DFT results

crystal & theory & result \\
\hline
VN(100) (Fm$\bar{3}$m)/Cs$_2$SnCl$_6$(100) (Fm$\bar{3}$m) & r2SCAN+rVV10 & shortest nearest-neighbour distance across the interface 3.05 Å; interfacial dipole 0.473 eV \\
Al(110) (Fm$\bar{3}$m)/LaAlO$_3$(10$\bar{1}$4) (R$\bar{3}$c) & r2SCAN+rVV10 & shortest nearest-neighbour distance across the interface 1.77 Å; interfacial dipole 0.314 eV \\
Ta$_2$C(01$\bar{1}$1) (P$\bar{3}$m1)/Ba$_5$Nb$_4$O$_{15}$(0001) (P$\bar{3}$m1) & r2SCAN+rVV10 & shortest nearest-neighbour distance across the interface 2.00 Å; interfacial dipole 2.41 eV \\
BaMoO$_3$(110) (Pm$\bar{3}$m)/La$_2$O$_3$(110) (Ia$\bar{3}$) & r2SCAN+rVV10 & shortest nearest-neighbour distance across the interface 2.36 Å; interfacial dipole 1.59 eV \\
RuO$_2$(110) (P4$_2$/mnm)/SiO$_2$(001) (P4$_1$2$_1$2) & r2SCAN+rVV10 & shortest nearest-neighbour distance across the interface 1.64 Å \\
Hf$_5$Te$_4$(110) (I4/m)/KLaO$_2$(10$\bar{1}$4) (R$\bar{3}$m) & r2SCAN+rVV10 & shortest nearest-neighbour distance across the interface 2.08 Å; interfacial dipole 3.46 eV \\
P6/mmm LaCu2(0001) on Pbcm PbO(100) & r2SCAN+rVV10 & shortest nearest-neighbour distance across the interface 2.93 Å; interfacial dipole 0.351 eV \\
TiAl(101) (P4/mmm)/TeO$_2$(110) (P4$_1$2$_1$2), lattice match 3 & r2SCAN+rVV10 & shortest nearest-neighbour distance across the interface 1.77 Å; interfacial dipole 0.00794 eV \\
RuSi(110) (P2$_1$3)/C(111) (Fd$\bar{3}$m) & r2SCAN+rVV10 & shortest nearest-neighbour distance across the interface 1.84 Å \\
Cu$_3$VS$_4$(100) (P$\bar{4}$3m)/Bi$_2$SiO$_5$(100) (Cmc2$_1$) & r2SCAN+rVV10 & shortest nearest-neighbour distance across the interface 1.85 Å \\
FeCo(110) (Pm$\bar{3}$m)/IrF$_3$(10$\bar{1}$4) (R$\bar{3}$c) & r2SCAN+rVV10 & shortest nearest-neighbour distance across the interface 1.96 Å; interfacial dipole -2.21 eV \\
VN(100) (Fm$\bar{3}$m)/Co$_2$MnAl(111) (Fm$\bar{3}$m), lattice match 2 & r2SCAN+rVV10 & shortest nearest-neighbour distance across the interface 1.82 Å \\